First-principles data

At the r2SCAN+U level, Mn3TiO8 (space group P63mc) shows an energy above the hull (EAH) of 49 meV atom⁻¹ and a density of 4.52 g/cm^3.

At the r2SCAN+rVV10 level, Cs4PbGe3Cl12 (space group Im-3m) shows an energy above the hull (EAH) of 28 meV atom⁻¹, an atomisation energy per atom of 3.34 eV atom⁻¹, a density of 3.78 g/cm^3 and a formation energy with SOC of -1.615 eV atom⁻¹.

According to r2SCAN+U, Ba2PuSbO6 (space group C2/m) has an energy above the hull (EAH) of 0.0 meV atom⁻¹ and a density of 7.75 g/cm^3.

According to r2SCAN+rVV10, C3H9BF3P (space group P21/m) has an energy above the hull (EAH) of 0.0 meV atom⁻¹, an atomisation energy per atom of 4.24 eV atom⁻¹ and a density of 1.57 g/cm^3.

Experimentally, Sc2Te3 (phase not stated) has a cohesive energy of 4.38 eV per atom (heats of formation) and a density of 5.29 g/cm³. At the r2SCAN+rVV10 level, Sc2Te3 (space group C2/m) shows an energy above the hull (EAH) of 0.0 meV atom⁻¹, an atomisation energy per atom of 4.63 eV atom⁻¹, a density of 5.29 g/cm^3 and a formation energy with SOC of -1.432 eV atom⁻¹.

According to r2SCAN+U, LiBaVF6 (space group C2) has an energy above the hull (EAH) of 23 meV atom⁻¹ and a density of 3.85 g/cm^3.

According to r2SCAN+rVV10, W2MoTe4Se2 (space group P3m1) has an energy above the hull (EAH) of 75 meV atom⁻¹, an atomisation energy per atom of 4.52 eV atom⁻¹, a density of 8.48 g/cm^3 and a formation energy with SOC of -0.249 eV atom⁻¹.

According to r2SCAN, Ca8In2SiN4 (space group Ibam) has an energy above the hull (EAH) of 0.0 meV atom⁻¹, an atomisation energy per atom of 4.03 eV atom⁻¹ and a density of 3.11 g/cm^3.

At the r2SCAN+rVV10 level, C16H15NO3S2 (space group P-1) shows an energy above the hull (EAH) of 228 meV atom⁻¹, an atomisation energy per atom of 4.94 eV atom⁻¹ and a density of 1.44 g/cm^3.

At the r2SCAN level, LuCrOS2 (space group C2/m) shows an energy above the hull (EAH) of 53 meV atom⁻¹, an atomisation energy per atom of 5.51 eV atom⁻¹ and a density of 6.65 g/cm^3.

According to r2SCAN+rVV10, Fr2Pd3Po4 (space group Fmmm) has an energy above the hull (EAH) of 0.0 meV atom⁻¹, a density of 8.40 g/cm^3 and a formation energy with SOC of -0.484 eV atom⁻¹.

According to r2SCAN+rVV10, ordered Sn0.5Ge0.5Te (space group Pm) has an energy above the hull (EAH) of 34 meV atom⁻¹, an atomisation energy per atom of 3.28 eV atom⁻¹, a density of 6.15 g/cm^3 and a formation energy with SOC of -0.133 eV atom⁻¹.